Computed values

[r2SCAN] TaNbB4 (Immm): elastic stiffness C44 = 229 GPa, elastic stiffness C55 = 228 GPa, elastic stiffness C66 = 247 GPa
[r²SCAN+D3(BJ)] Ag2HfI6 (R-3), on the lattice of Na2HfI6: lowest Γ-point phonon frequency excluding acoustic modes (imaginary reported as negative) = 14.29 cm-1
[HSE06] Na2CaFeCl6 (P1): magnitude of the largest Fe magnetic moment within atomic spheres = 3.63 μ_B
[r²SCAN+rVV10] MoO2(10-1) [P21/c]/TaVO5(100) [Pnma]: shortest interatomic distance across the interface = 1.79 Å, dipole potential step across the interface = -1.49 eV
[r2SCAN] SrRh2GeSi (P4/nmm): unscreened free-carrier plasma energy ħω_p = 3.79 eV, smallest eigenvalue of the unscreened plasma frequency tensor = 1.88 eV, ħω of the lowest plasmon = 14.77 eV, quasi-static Q_LSPR (−ε_1/ε_2) at 633 nm = 0.71, percentage of solar radiation absorbed by an opaque slab = 38 %, daylight transmittance of a 10 nm film = 39 %
[HSE06] (SeOF3)(PF6) (Pnma): calculated VBM–CBM gap = 4.3 eV
[r²SCAN+rVV10] Ba3LaSe4 (Cmmm): electric field gradient V_zz at La = 1.90 ×10²¹ V/m², asymmetry parameter of the electric field gradient at La = 0.54, unsigned quadrupole coupling constant (QCC) of La = 9.48 MHz, maximum lanthanum nuclear quadrupole resonance (NQR) frequency = 1.97 MHz
[r²SCAN+rVV10] Hg2CdS3 (Cmc21), (110) surface, ending in HgCdS2 over HgCdS2 and, on the other side, ending in Hg2S2 over HgCdS2: surface energy γ̄ (mean of top and bottom surfaces) = 0.36 J m⁻², mean surface stress (f_xx + f_yy)/2 (tension positive) = 0.2 N/m
[r2SCAN] Ni4Pd4Te (I4/mmm): volume = 14 Å³ per atom
[HSE06] Sr4Cu3Mn2O4S4 (Ibam): calculated VBM–CBM gap = 0.0 eV
[r2SCAN] AgPt2Se3 (P-3m1): volume = 21 Å³ per atom
[r²SCAN shifted to the HSE06 gap] KCoNp2S4 (Cmcm): long-wavelength index of refraction = 2.85, electronic dielectric constant = 8.15, n at 589 nm = 2.63, Δn (long-wavelength limit) = 0.350, birefringence Δn at 589 nm = 0.353, direct-transition absorption onset at α = 1 × 10⁴ cm⁻¹ = 1.30 eV